First-principles data

rhombohedral Li3SrTcN3 (space group R-3) | HSE06 | theoretical band gap E_g 1.61 eV
TlAsS2 (space group P21/c), on the r2SCAN+rVV10 structure | an optimally tuned hybrid with spin-orbit coupling | theoretical band gap E_g 2.27 eV; vs measured: band gap 1.8 eV (lorandite)
α-cristobalite SiO2 (space group P41212), +4.5% shear strain between [001] and [110] | rSCAN | theoretical band gap E_g 6.26 eV; vs measured: unstrained SiO2 (phase not stated): band gap 9.2 eV
Sr2YCu2CrO8 (space group P4/mmm) | r2SCAN+U | theoretical band gap E_g 0.00 eV
tetragonal RbHI2 (space group I4/mcm) | PBEsol | theoretical band gap E_g 3.79 eV
MgIn2PbCl6 (space group R3) | DD-RSH-CAM | theoretical band gap E_g 4.93 eV
hexagonal UCuGa(10-10) (space group P6_3/mmc), thickness t = 7.9 Å | LDA | theoretical band gap E_g 0.00 eV
Ga3AsBi2 (space group P3m1), on the lattice of Ga3AsSb2 | r2SCAN | theoretical band gap E_g 0.00 eV
orthorhombic V2IrRh (space group Cmmm), [100], [001] shear strain component = +3.6% | HSE06 | theoretical band gap E_g 0.00 eV
trigonal actinium(III) oxide (space group P-3m1) | DD-r2SCANH with spin-orbit coupling | theoretical band gap E_g 5.75 eV
half-Heusler TiIrAs | SCAN | theoretical band gap E_g 0.90 eV
CrFe5Al2 (space group I4/mmm), +2.4% uniaxial strain along [001], other dimensions held | PBEsol | theoretical band gap E_g 0.00 eV